phosphorene on MoSSe | r²SCAN+rVV10 | interface binding energy 18.87 meV/Å² | interlayer separation 3.505 Å | interface dipole Δ 0.043 eV
Rb3KZn2Pb2 [Pm], -1.5% biaxial strain in the (001) plane | PET-OMAD-S (machine-learned potential) | mean atomic volume 38 Å3/atom
KCaSbS4 [P21/m] | r²SCAN+rVV10 | ⟨q_Bader⟩(K) 0.85 e | ⟨q_Bader⟩(Ca) 1.56 e | ⟨q_Bader⟩(Sb) 1.64 e | ⟨q_Bader⟩(S) -1.01 e
CuAu3Zn2 [Cmmm] | r²SCAN | ρλ figure of merit along the worst transport axis 9.04 ×10⁻¹⁶ Ω m²
TiVGe [I4/mmm] | r²SCAN | heat of formation -0.6 eV per atom
ZrTi3Ge2 [I4mm] | GGA-PBEsol | elastic stiffness coefficient c33 282.9 GPa | elastic stiffness coefficient c44 78.53 GPa | Poisson's ratio (Voigt–Reuss–Hill average) 0.300
In7AlP8 [F-43m], P(Al) | DD-RSH-CAM | E(2+/+) - E_VBM 0.88 eV | E_CBM - E(2+/+) 0.87 eV | E(+/0) - E_VBM 1.08 eV | E_CBM - E(+/0) 0.66 eV
NaBiO2 [C2/c] | r²SCAN+rVV10 | calculated density 7.25 g/cm³ | decomposition energy ΔEd (compound minus competing phases) -34 meV atom⁻¹ | atomisation energy per atom 3.87 eV per atom
Ge2WO5 [P-1] | r²SCAN | heat of formation -1.8 eV per atom
YCu [P63/mmc] | r²SCAN | mean atomic volume 22 Å3/atom
Mn4Co8Al3Ge [R-3m] | r²SCAN | d ln μ/d ln V of the magnetic moment μ 0.56 | modulus of hydrostatic compression 199 GPa
WPd14Cu [P4/mmm] | r²SCAN | first-neighbor distance r(W–Pd) 2.68 Å | dNN(Pd–Pd) 2.69 Å | first-neighbor distance r(Pd–Cu) 2.70 Å
W2Mn2Fe2GaAl [P-4m2] | r²SCAN | unscreened free-electron (Drude) plasma energy 3.03 eV | minimum unscreened plasma energy over polarizations 1.61 eV | energy of the lowest plasmon mode 21.21 eV | solar absorptivity of the opaque material 42 % | visible transmittance T_vis at a film thickness of 10 nm 20 % | bandwidth of hyperbolic dispersion 0.00 eV
Ac3NiGa2O9 [P-3m1] | r²SCAN+U | magnetisation μ0M 0.064 T | DOS spin polarization at EF 100 %
amorphous Ge-Te-Sb (30 at.% Te and 20 at.% Sb, balance Ge) | r²SCAN+rVV10 (remark: a learned potential made the glass; its conductivities tend to be high) | Cahill-Watson-Pohl minimum thermal conductivity at room temperature 0.35 W/m·K | high-T Cahill-Watson-Pohl minimum thermal conductivity 0.36 W/m·K | compressional wave velocity 2.91 km/s | shear wave speed 1.60 km/s
YAg5Al7 [Imm2] | r²SCAN | ⟨q_Bader⟩(Y) 1.59 e | ⟨q_Bader⟩(Ag) -1.24 e | ⟨q_Bader⟩(Al) 0.66 e